Computed values

| compound | symmetry | functional | result | experimental value |
|---|---|---|---|---|
| BaFe2(SeO3)4 | P2/c | r²SCAN+U shifted to the HSE06 gap | refractive index at long wavelengths 1.93; electronic permittivity 3.74; refractive index at 589 nm 1.99; birefringence at long wavelengths 0.122; birefringence at 589 nm 0.135; Abbe number 20 | - |
| lithium manganese ruthenium oxide (Li2MnRuO6) | C2 | r²SCAN+U shifted to the HSE06 gap | refractive index at long wavelengths 2.75; electronic permittivity 7.55; refractive index at 589 nm 2.54; birefringence at long wavelengths 0.631; birefringence at 589 nm 0.964; onset of direct absorption at 1 per μm 1.60 eV | - |
| SbPoCl | P3m1 | r²SCAN+rVV10 shifted to the HSE06 gap | refractive index at long wavelengths 3.50; electronic permittivity 12.3; refractive index at 589 nm 4.45; birefringence at long wavelengths 0.369; birefringence at 589 nm 1.125; onset of direct absorption at 1 per μm 1.41 eV | - |
| BiSAt | P2_1/m | r²SCAN shifted to the HSE06 gap + spin-orbit coupling | refractive index at long wavelengths 3.55; electronic permittivity 12.6; refractive index at 589 nm 3.55; birefringence at long wavelengths 0.732; birefringence at 589 nm 0.141; onset of direct absorption at 1 per μm 0.80 eV | - |
| C6H8CoO4 | P2/c | r²SCAN+rVV10 shifted to the HSE06 gap | refractive index at long wavelengths 1.59; electronic permittivity 2.51; refractive index at 589 nm 1.60; birefringence at long wavelengths 0.082; birefringence at 589 nm 0.086; Abbe number 63 | - |
| thallium strontium uranium fluoride (Tl2SrUF8) | Pmmm | r²SCAN+U shifted to the HSE06 gap | refractive index at long wavelengths 1.66; electronic permittivity 2.75; refractive index at 589 nm 1.68; birefringence at long wavelengths 0.022; birefringence at 589 nm 0.026; Abbe number 44 | - |
| GdY2SbO7 | Cmcm | r²SCAN shifted to the HSE06 gap | refractive index at long wavelengths 1.94; electronic permittivity 3.76; refractive index at 589 nm 1.97; birefringence at long wavelengths 0.006; birefringence at 589 nm 0.006; Abbe number 44 | - |
| zinc vanadium oxide (Zn2VO4) | Imma | r²SCAN+U shifted to the HSE06 gap | refractive index at long wavelengths 2.17; electronic permittivity 4.73; refractive index at 589 nm 2.26; birefringence at long wavelengths 0.247; birefringence at 589 nm 0.299; Abbe number 16 | - |
| BiTeAt | P3m1 | r²SCAN+rVV10 shifted to the HSE06 gap | refractive index at long wavelengths 3.64; electronic permittivity 13.2; refractive index at 589 nm 5.13; birefringence at long wavelengths 0.186; birefringence at 589 nm 0.987; onset of direct absorption at 1 per μm 1.54 eV | - |
| AuPO4 | C2/c | r²SCAN shifted to the HSE06 gap | refractive index at long wavelengths 1.93; electronic permittivity 3.72; refractive index at 589 nm 2.00; birefringence at long wavelengths 0.241; birefringence at 589 nm 0.268; Abbe number 18 | - |
| cubic perovskite CsCdBr3 | Pm-3m | r²SCAN+rVV10 shifted to the HSE06 gap | refractive index at long wavelengths 1.93; electronic permittivity 3.73; refractive index at 589 nm 2.02; onset of direct absorption at 1 per μm 2.45 eV; theoretical onset above band gap 0.51 eV; onset of direct absorption at 10 per μm 4.79 eV | CsCdBr3 (hexagonal, P63/mmc): refractive index = 1.76 (at 1000 nm) |
| C15H15N5O2 | P-1 | r²SCAN+rVV10 shifted to the HSE06 gap | refractive index at long wavelengths 2.09; electronic permittivity 4.38; refractive index at 589 nm 3.29; birefringence at long wavelengths 0.910; birefringence at 589 nm 2.953; onset of direct absorption at 1 per μm 2.07 eV | - |
| C4H5CuN2S3 | P21/c | r²SCAN+rVV10 shifted to the HSE06 gap | refractive index at long wavelengths 2.04; electronic permittivity 4.14; refractive index at 589 nm 2.14; birefringence at long wavelengths 0.386; birefringence at 589 nm 0.443; Abbe number 11 | - |
| C8H10MnN4O6 | P2_1/c | r²SCAN+rVV10 shifted to the HSE06 gap | refractive index at long wavelengths 1.69; electronic permittivity 2.85; refractive index at 589 nm 1.71; birefringence at long wavelengths 0.309; birefringence at 589 nm 0.329; Abbe number 40 | - |
| potassium sodium lead sulfide (KNaPbS2) | C2/m | r²SCAN+rVV10 shifted to the HSE06 gap | refractive index at long wavelengths 2.18; electronic permittivity 4.77; refractive index at 589 nm 2.36; birefringence at long wavelengths 0.136; birefringence at 589 nm 0.197; onset of direct absorption at 1 per μm 2.54 eV | - |
| KNaAg2Se2 | P-3m1 | r²SCAN+rVV10 shifted to the HSE06 gap | refractive index at long wavelengths 2.58; electronic permittivity 6.68; refractive index at 589 nm 2.68; birefringence at long wavelengths 0.527; birefringence at 589 nm 0.447; onset of direct absorption at 1 per μm 1.01 eV | - |